DFT results

When rhombohedral Ca6La14BeSn7O42 [R3, no. 146] is calculated with r2SCAN, the unit cell volume (hexagonal axes, 210 atoms) is 3001 Å³.

When hexagonal V2GaB [P6_3/mmc, no. 194] is calculated with AM05, the unit cell volume is 97.15 Å³ and the number of atoms in the cell is 8.

We ran PET-OMat-S (machine-learned potential) on triclinic SrCaMoO5 [P1, no. 1] and found that its unit cell volume is 133.1 Å³ and its number of atoms in the cell is 8.

We ran r2SCAN on orthorhombic Nb8Fe [Fmmm, no. 69] and found that its unit cell volume (Z = 4) is 622.1 Å³ and its volume per atom is 17.28 Å³.

When tetragonal V2CrMo2 [I4mm, no. 107] is calculated with MACE-MPA-0 (machine-learned potential), the unit cell volume (10 atoms) is 140.3 Å³.

We ran LDA on tetragonal Ru3CoAl4 [I4/mmm, no. 139] and found that its unit cell volume (16 atoms) is 200.2 Å³.

We ran r2SCAN on Cs3KF4 [R3m] and found that its unit cell volume (hexagonal axes) is 618.5 Å³ and its number of formula units Z is 3.

When WCoGe [P3112] is calculated with BLYP, the unit cell volume (Z = 3) is 131.1 Å³.